First-principles data

r2SCAN+U gives Na2LaCeTi4O12 in C2 a n(La 5d) per atom summed over filled states of 1.1, a VBM-referenced center of mass of the occupied La 5d partial DOS of -4.64 eV, a n(La 4f) per atom summed over filled states of 0.2, a VBM-referenced center of mass of the occupied La 4f partial DOS of -3.62 eV, a n(Ce 5d) per atom summed over filled states of 1.2 and a VBM-referenced center of mass of the occupied Ce 5d partial DOS of -4.68 eV. r2SCAN+rVV10 gives tetragonal Fr$_{4}$CrTe$_{4}$ in I$\bar{4}$2m, tetragonal a m$_{h}$ (∥ ab) of 8.5 m0 and a m*$_{h}$,∥c of 5.1 m0. r2SCAN predicts that the Si(2p) photoemission peak of α-SrSiO$_{3}$ (reference: silicon, in space group 227) has a core-level-to-VBM binding energy difference of 99.38 eV, a core-level binding energy shift of 0.59 eV, an initial-state contribution to the binding energy shift of -1.82 eV and a screening contribution to the core-level shift of 2.41 eV. r2SCAN predicts that Y8NiAl3 in P63mc has a first-neighbor distance r(Y–Ni) of 2.68 Å and a first-neighbor distance r(Y–Al) of 3.02 Å.